Simulation summary

* YMnGaO5 (Pbam): r2SCAN+U theoretical band gap 2.31 eV